Simulation summary

KNaMoO4 (space group P3m1) / DFT-HSE06 / volume of the unit cell 237.2 Å³ / number of atoms in the cell 14 / volume per atom 16.94 Å³
cesium strontium hydride (CsSrH$_{3}$) (space group Pm$\bar{3}$m) / r2SCAN+rVV10 / volume of the unit cell 112.7 Å³ / number of formula units Z 1 / volume per atom 22.53 Å³
ThCr2Si2-type BaCu$_{2}$S$_{2}$ / DFT-r2SCAN / volume of the unit cell 191.0 Å³ / number of atoms in the cell 10
ZrTiAs$_{2}$Se$_{2}$ (space group Imm2) / DFT-r2SCAN / volume of the unit cell 232.8 Å³ / number of formula units Z 2
SrMg(CO3)2 (space group R-3c) / DFT-r2SCAN / volume of the unit cell (hexagonal axes, 60 atoms) 688.8 Å³ / volume per atom 11.48 Å³
barium manganese oxide (BaMn$_{3}$O$_{4}$) (space group P2$_{1}$) / r2SCAN+U / volume of the unit cell (Z = 2) 253.1 Å³ / volume per atom 15.82 Å³
HfZrO4 (space group Pc) / PET-OMat-S (machine-learned potential) / volume of the unit cell (12 atoms) 137.0 Å³
intermetallic ZrAuGa (space group P$\bar{6}$m2) / r2SCAN+rVV10 / volume of the unit cell 110.0 Å³ / number of formula units Z 2 / volume per atom 18.33 Å³
intermetallic Ta$_{3}$VRh$_{4}$ (space group I4/mmm) / DFT-r2SCAN / volume of the unit cell (16 atoms) 241.7 Å³
intermetallic MnFe$_{3}$PdNi (space group Pm) / DFT-PBEsol (remark: doubtful) / volume of the unit cell 69.51 Å³ / number of atoms in the cell 6
rubidium ruthenium sulfide (RbRuS$_{2}$) (space group C2/c) / DFT-r2SCAN / volume of the unit cell 425.9 Å³ / number of atoms in the cell 16 / volume per atom 26.62 Å³
intermetallic Co$_{4}$Rh (space group I4/m) / DFT-r2SCAN / volume of the unit cell 116.5 Å³ / number of atoms in the cell 10 / volume per atom 11.65 Å³